Calculations on Br1 F5 Hg3 (space group Cm) with r2SCAN+D4 yield a cell volume (18 atoms) of 305.1 Å³.

Calculations on Ca3CrSe5 (space group P63/mcm) with r²SCAN yield a cell volume (18 atoms) of 406.6 Å³ and a volume per atom of 22.59 Å³.

With revPBE, we obtain for cubic KNbO3 a cell volume (Z = 1) of 66.62 Å³.

Calculations on Ca1 Mg1 P4 Sn2 (space group I-4) with GGA-PBEsol yield a cell volume (16 atoms) of 424.9 Å³.

Calculations on κ-Zr9Mo4P with r²SCAN yield a cell volume of 572.3 Å³ and a number of atoms in the cell of 28.

Calculations on wurtzite CdS (space group P6_3mc) with vdW-DF3-opt2 yield a cell volume of 101.0 Å³, a number of atoms in the cell of 4 and a volume per atom of 25.26 Å³.

With HSE, we obtain for Cs2Na2HgSb2 (space group R-3m) a cell volume (hexagonal axes) of 960.2 Å³, a number of formula units Z of 3 and a volume per atom of 45.72 Å³.

With GGA-PBEsol, we obtain for Ru1 W4 (space group I4/m) a cell volume (10 atoms) of 153.2 Å³ and a volume per atom of 15.32 Å³.

Calculations on Bi1 Cd1 In1 Se1 (space group R3m) with PET-OMat-S (machine-learned potential) yield a cell volume (hexagonal axes, Z = 3) of 423.0 Å³.

Calculations on Nb1 Se1 Te1 (space group Cm) with LDA yield a cell volume of 414.1 Å³ and a number of formula units Z of 6.

Calculations on Re2 S5 Se3 Sn1 Ta1 (space group P3m1) with PBE+D3(BJ) yield a cell volume of 237.1 Å³, a number of atoms in the cell of 12 and a volume per atom of 19.76 Å³.

With EAM (force field), we obtain for Co2 Pt1 Ti1 (space group P2_1/m) a cell volume (Z = 2) of 107.0 Å³.

With HISS, we obtain for Sc3N2 (space group R-3m) a cell volume (hexagonal axes, 15 atoms) of 211.5 Å³ and a volume per atom of 14.10 Å³.

With PBE+D3(BJ), we obtain for S2 Se1 Sn2 Te1 (space group P3m1) a cell volume of 148.3 Å³ and a number of formula units Z of 1.

Calculations on As3 K1 Ni1 Pd4 (space group Cmcm) with r²SCAN yield a cell volume of 643.0 Å³, a number of atoms in the cell of 36 and a volume per atom of 17.86 Å³.

Calculations on Cd3 Ni2 Tb2 (space group Cmmm) with r²SCAN yield a cell volume (Z = 2) of 287.8 Å³.